First-principles data

We ran r²SCAN with HSE06 band edges on K vacancy in K3Ge(OH)S3·H2O in P-1 (site 2i at 0.25 0.74 0.44) (remark: further charges may be stable) and found that its zero phonon line (electron capture at charge 0) is 3.14 eV, its relaxation energy (electron capture at charge 0) is 1.06 eV, its mean phonon energy (electron capture at charge 0) is 63 meV, its classical barrier to nonradiative capture (electron capture at charge 0) is 1.02 eV, its emission peak if radiative (electron capture at charge 0) is 2.08 eV and its emission width at 300 K (electron capture at charge 0) is 0.66 eV.
When Mn on Cd's site in RbCdCl3 in Pnma is calculated with r²SCAN+rVV10 with HSE06 band edges, the zero phonon line (electron capture at charge +1) is 3.69 eV, the relaxation energy (electron capture at charge +1) is 0.99 eV, the mean phonon energy (electron capture at charge +1) is 31 meV, the lower bound on the Huang Rhys factor (electron capture at charge +1) is 32.2, the classical barrier to nonradiative capture (electron capture at charge +1) is 1.86 eV and the emission peak if radiative (electron capture at charge +1) is 2.71 eV.